Simulation summary

## RbVP₂O₇ (rubidium vanadium(III) diphosphate) (#14)
r²SCAN+U results
average QTAIM atomic volume of Rb: 25.5 Å3
average QTAIM atomic volume of V: 8.0 Å3
average QTAIM atomic volume of P: 2.8 Å3
average QTAIM atomic volume of O: 15.6 Å3

## LiBa₄Ga₅Se₁₂ (#114), on the r2SCAN+rVV10 structure
LC-ωPBE results
computed band gap E_g: 7.7 eV